DFT results

| compound | space group | theory | remark | result |
|---|---|---|---|---|
| ordered Hf0.5Zr0.25Ti0.25N | No. 166 | PET-MAD-S 1.6 (machine-learned potential) | - | volume of the unit cell (hexagonal axes) 270.2 Å³; number of atoms in the cell 24 |
| Cu3AuSn2 | No. 164 | MS0 | - | volume of the unit cell 95.56 Å³; number of formula units Z 1; volume per atom 15.93 Å³ |
| YBr3 | No. 59 | DFT-HSE06 | - | volume of the unit cell (8 atoms) 313.9 Å³ |
| HfRe2 | Fd-3m | DFT-r2SCAN | - | volume of the unit cell (24 atoms) 409.9 Å³ |
| ordered Hf0.5Zr0.5TaTe4 | No. 10 | r²SCAN+D3(BJ) | - | volume of the unit cell 344.7 Å³; number of atoms in the cell 12 |
| zircon-type ScVO4 | I41/amd | DFT-r2SCAN | - | volume of the unit cell (24 atoms) 281.3 Å³ |
| LiMg7Hg7TcSe8S8 | Pm | r²SCAN+rVV10 | - | volume of the unit cell 803.8 Å³; number of atoms in the cell 32 |
| MgGaAlO4 | No. 91 | DFT-r2SCAN | - | volume of the unit cell (Z = 4) 269.9 Å³ |
| cubic BaSnO3 | No. 221 | LAK | - | volume of the unit cell (5 atoms) 72.32 Å³ |
| CuUF6 | P-1 | r²SCAN+U | - | volume of the unit cell (8 atoms) 121.4 Å³ |
| CoZn | No. 123 | MS-PBEl | doubtful: it relaxed to a cell whose proportions differ from the given one's by over 8% | volume of the unit cell 24.10 Å³; number of atoms in the cell 2 |
| Sn4Ge7Si | No. 156 | DFT-r2SCAN | - | volume of the unit cell (12 atoms) 317.8 Å³ |
| ordered BeGe0.5Si0.5P2 | No. 82 | r²SCAN+rVV10 | - | volume of the unit cell 271.7 Å³; number of atoms in the cell 16 |
| Rb2Y2Te3Se | No. 156 | r²SCAN+rVV10 | - | volume of the unit cell 280.1 Å³; number of formula units Z 1; volume per atom 35.01 Å³ |
| MgSiN2 | No. 8 | PET-MAD-S 1.6 (machine-learned potential) | - | volume of the unit cell (Z = 4) 169.7 Å³ |
| AlGaPAs | Fmm2 | DFT-PBEsol | - | volume of the unit cell 1376 Å³; number of formula units Z 16; volume per atom 21.50 Å³ |